Formula & Symmetry & Method & Result \\
\hline
rhombohedral MoO$_{2}$ & #160 & HSE06+D3(BJ) & unit cell volume (hexagonal axes, 9 atoms) 97.27 Å³ \\
tetragonal Mg$_{7}$Pt$_{2}$C & #139 & r2SCAN meta-GGA & volume of the conventional unit cell 347.8 Å³; number of formula units Z 2; volume per atom 17.39 Å³ \\
clausthalite (PbSe) & - & N12 & unit cell volume (Z = 4) 231.9 Å³; volume per atom 28.99 Å³ \\
monoclinic AgZnGaTe$_{3}$ & #8 & r2SCAN meta-GGA & unit cell volume (12 atoms) 360.3 Å³ \\
rhombohedral SnGe$_{4}$Se$_{5}$ & #160 & PET-OMat-S (machine-learned potential) & unit cell volume (hexagonal axes) 742.8 Å³; number of formula units Z 3 \\
tetragonal WRh$_{3}$Al$_{2}$ & #123 & PET-OMat-S (machine-learned potential) & unit cell volume 83.59 Å³; number of formula units Z 1 \\
tetragonal Li$_{2}$GeVO$_{5}$ & #129 & r2SCAN meta-GGA & unit cell volume 190.8 Å³; number of formula units Z 2; volume per atom 10.60 Å³ \\
monoclinic Mg$_{2}$Zn$_{3}$O$_{5}$ & #8 & SevenNet-0 (machine-learned potential) & unit-cell volume 247.3 Å³; number of atoms in the cell 20 \\
trigonal In$_{2}$Al$_{2}$P$_{3}$As & #156 & HSE06 hybrid DFT & conventional cell volume 189.1 Å³; number of atoms in the cell 8; volume per atom 23.64 Å³ \\
Pb4HgSSe4 & R3m & DFT (PBEsol) & cell volume V (hexagonal axes) 1043 Å³; number of formula units Z 3; volume per atom 34.76 Å³ \\
SrAlGaS4 & I222 & DFT-LDA & cell volume V 308.4 Å³; number of atoms in the cell 14; volume per atom 22.03 Å³ \\
rhombohedral Ge$_{4}$SeF$_{6}$ & #146 & rev-vdW-DF2 & unit cell volume (hexagonal axes) 591.3 Å³; number of atoms in the cell 33 \\